Simulation summary

At the r²SCAN+rVV10 level, non-crystalline silicon-hydrogen (79 at.% Si and 21 at.% H, mass density 2.191 g cm⁻³) (remark: a learned potential made the glass) shows a lattice vibrational entropy at room temperature of 2.12 k_B per atom and a phonon zero-point energy of 90.5 meV/atom.
At the r²SCAN+rVV10 level, non-crystalline Al0.73Si0.22Ba0.05O1.59 (remark: a learned potential made the glass) shows a lattice vibrational entropy at room temperature of 1.72 k_B per atom and a phonon zero-point energy of 92.5 meV/atom.
According to r²SCAN+rVV10, non-crystalline hafnium silicon oxynitride (Hf0.62Si0.38O0.979N0.68) (remark: a learned potential made the glass) has a lattice vibrational entropy at room temperature of 2.09 k_B per atom and a phonon zero-point energy of 82.8 meV/atom.
According to r²SCAN+rVV10, non-crystalline Hf0.71Al0.16Ta0.08Zr0.05O1.96 (remark: a learned potential made the glass) has a lattice vibrational entropy at room temperature of 2.31 k_B per atom and a phonon zero-point energy of 71.3 meV/atom.
According to r²SCAN+rVV10, non-crystalline Zr0.55Ta0.31Nb0.07Ti0.07O2.19 (remark: a learned potential made the glass) has a lattice vibrational entropy at room temperature of 2.30 k_B per atom and a phonon zero-point energy of 70.4 meV/atom.
According to r²SCAN+rVV10, non-crystalline Te0.46Ge0.35Se0.19 (remark: a learned potential made the glass) has a lattice vibrational entropy at room temperature of 5.38 k_B per atom and a phonon zero-point energy of 22.7 meV/atom.
According to r²SCAN+rVV10, non-crystalline hafnium silicon oxynitride (Hf0.87Si0.13O1.797N0.135) (remark: a learned potential made the glass) has a lattice vibrational entropy at room temperature of 2.35 k_B per atom and a phonon zero-point energy of 72.3 meV/atom.
According to r²SCAN+rVV10, non-crystalline La0.85Ta0.09Hf0.06O1.62 (remark: a learned potential made the glass) has a lattice vibrational entropy at room temperature of 3.12 k_B per atom and a phonon zero-point energy of 51.3 meV/atom.